Calculated properties

Task: estimate the DFT-HSE06 result for MgCu2SiSSe3 [Cm].
Answer: cell volume V 340.7 Å³ and number of formula units Z 2

Q: What does EAM (force field) give for W4CoNi [R-3m] (remark: doubtful: it relaxed to a cell whose proportions differ from the given one's by over 8%)?
A: The cell volume V (hexagonal axes, 18 atoms) is 305.2 Å³.

Q: What does HSE06+D3 give for AsSeCl [No. 14]?
A: The cell volume V is 297.8 Å³, the number of atoms in the cell is 12 and the volume per atom is 24.82 Å³.

Q: What does MS1 give for Ni4Cu3In3 [P2/m] (remark: doubtful: the cell isn't fully relaxed)?
A: The cell volume V (Z = 1) is 148.5 Å³ and the volume per atom is 14.85 Å³.